Calculated properties

Formula & Space group & System & Functional & Result \\
\hline
Ag2PbMnBr8 & P2/m & - & r2SCAN+U+rVV10 & E$_{form}$ -0.69 eV atom⁻¹ \\
Cs2Nd2US6 & C2/m & - & r2SCAN+rVV10 & volume per atom 32.9 A^3/atom \\
monoclinic Na$_2$SeO$_3$ & #14 & - & r2SCAN & position of the strongest infrared absorption band 702 cm⁻¹; integrated IR intensity (strongest peak) 563 km/mol; sum of IR intensities 2021 km/mol; wavenumber of the highest-lying longitudinal polar phonon 811 cm⁻¹ \\
ZnO2 & Pa-3 & -0.5% biaxial strain in the (110) plane & r2SCAN+D4 & volume per atom 9.5 A^3/atom \\
monoclinic SrY$_2$Te$_4$ & #10 & - & r2SCAN & ρ 4.96 g/cc; formation energy with respect to competing phases 9 meV/atom; cohesive energy E$_c$ 4.52 eV atom⁻¹ \\
orthorhombic LaIrPtGa$_2$ & #67 & Co on the Pt site, 1 in 6 & r2SCAN & density of states N(E) averaged over approximately E$_F$ ± 0.4 eV 0.507 states/eV per atom \\
hexagonal NiCu & #187 & - & r2SCAN & CIE 1976 lightness 84; CIELAB a* 0.00; b* (CIELAB color) 4; CIELAB chroma 4 \\
monoclinic Er$_2$Zr$_2$O$_7$ & #12 & - & PBEsol & magnetic moment per atom 0.55 μ_B/atom \\